Simulation summary

formula & space group & case & theory & remark & result \\
\hline
Sc5PdCu4 & P4/mmm & - & DFT (r2SCAN) & - & calculated E_g 0.00 eV \\
SrNiCuSi & P6_3mc & - & DFT-PBEsol & - & formation enthalpy -0.42 eV per atom \\
TbCuPb & P6_3mc & - & hybrid DFT (HSE06) & - & intrinsic carrier concentration at 300 K 4.3e+20 cm⁻³; intrinsic carrier concentration at 600 K 4.5e+20 cm⁻³; intrinsic carrier concentration at 900 K 4.8e+20 cm⁻³ \\
Hf3PdPt2ZnIn2 & Amm2 & - & DFT (r2SCAN) & - & absolute value of the nuclear quadrupole coupling constant of zinc 4.48 MHz; frequency of the uppermost Zn NQR line 1.29 MHz; V_zz at the In nucleus 7.17 ×10²¹ V/m²; asymmetry parameter η of the In EFG tensor 0.61; absolute value of the nuclear quadrupole coupling constant of indium 134 MHz; frequency of the uppermost In NQR line 21.6 MHz \\
PtNiAl2 & P4/mmm & - & SCAN & doubtful: it includes the strain energy of another functional's geometry & formation enthalpy -0.97 eV per atom \\
BaMgZn2F8 & P-1 & - & DFT (r2SCAN) & - & electron DOS mass m_de 0.56 m0; N_c at 300 K 1e+19 cm⁻³; splitting between the lowest and second-lowest conduction bands 1.88 eV; m_h* 3.9 m0; m*_DOS,h 6.1 m0; valence band effective density of states N_v at 300 K 3.8e+20 cm⁻³ \\
Ti5CoAs2 & I4/mcm & - & DFT (r2SCAN) & - & saturation magnetization 0.17 T; spin polarisation at the Fermi level 7 % \\
Ba2GaNbO6 & Fm-3m & - & DFT (r2SCAN) & - & mean atomic volume 13.1 Å³/atom \\
C2Cl4S2 & P2_1/c & - & DFT (LDA) & - & mean atomic volume 19.3 Å³/atom \\
K2Be(C2O4)2 & Pnma & - & DFT (r2SCAN) & - & conduction-band effective mass along c 15 m0; electron mass parallel to the a-axis 19 m0; electron effective mass along b 25 m0 \\
SnBi3 & R-3m & - & r2SCAN+rVV10 & - & calculated E_g 0.00 eV \\
ThBi & Pm-3m & (110) surface & DFT (r2SCAN) & - & γ_surf 0.68 J/m^2 \\